Computed values

formula & space group & method & result \\
\hline
AgAuGa$_2$Te$_8$ & #2 & DFT (PBEsol) & cell volume 311.1 Å³; number of atoms in the cell 12 \\
TaGe & F-43m & DFT (PBEsol) & cell volume 197.1 Å³; number of formula units Z 4; volume per atom 24.64 Å³ \\
LaVGe$_3$ & #194 & DFT (PBEsol) & cell volume 187.2 Å³; number of formula units Z 2 \\
Na$_6$ZnS$_4$ & #186 & DFT (r2SCAN) & cell volume 469.9 Å³; number of atoms in the cell 22; volume per atom 21.36 Å³ \\
MS2-LiB & - & DFT (r2SCAN) & cell volume (Z = 4) 91.36 Å³ \\
Hf$_3$SiC$_2$ & #194 & DFT (r2SCAN) & cell volume 174.1 Å³; number of formula units Z 2 \\
FeNiCo$_{16}$ & #12 & MACE-MPA-0 (machine-learned potential) & cell volume (36 atoms) 395.2 Å³ \\
PdSe2 & Pa-3 & PW91 & cell volume 249.8 Å³; number of formula units Z 4 \\